rock-salt ScAs in Fm-3m / DFT-PBEsol / conventional cell volume: 159.0 Å³ / number of formula units Z: 4
cubic Au1 Cu4 Er1 in F4̄3m, #216 / DFT-PBEsol / conventional cell volume (24 atoms): 343.6 Å³
rhombohedral Li1 Lu1 Se2 in R3̄m, #166 / SOGGA / conventional cell volume (hexagonal axes, 12 atoms): 252.8 Å³ / volume per atom: 21.06 Å³
defect chalcopyrite HgIn₂Se₄ / DFT (r2SCAN) / conventional cell volume: 411.9 Å³ / number of atoms in the cell: 14
rhombohedral Au1 Ga1 S2 in R3̄m, #166 / hybrid DFT (HSE06) / conventional cell volume (hexagonal axes, Z = 3): 243.6 Å³
trigonal Mo2 S3 Te3 Zr1 in P3m1, #156 / rVV10 / conventional cell volume (9 atoms): 213.6 Å³
tetragonal ordered Hf₀.₂₅Zr₀.₅Ti₀.₂₅O₂ in I4̄2m, #121 / DFT-PBEsol / conventional cell volume (24 atoms): 260.7 Å³
V2WMo in F-43m / DFT (r2SCAN) / conventional cell volume (16 atoms): 231.5 Å³
CsVCl6 in C2/m / DFT-PBEsol / conventional cell volume (16 atoms): 474.9 Å³
orthorhombic Al2 N4 Sc1 Y1 in Pmmm, #47 / PET-OMAD-S (machine-learned potential) / conventional cell volume: 87.07 Å³ / number of formula units Z: 1
CaHfN2 in P63/mmc / DFT (r2SCAN) / conventional cell volume: 103.8 Å³ / number of atoms in the cell: 8
tetragonal La2 Ni1 Pt3 Sb4 in P4̄m2, #115 / DFT (r2SCAN) / conventional cell volume (Z = 1): 224.9 Å³